First-principles data

Calculations on a Zr6FeAl2/GaN(0001) Schottky contact with r2SCAN yield an interfacial energy σ of -0.61 J m-2.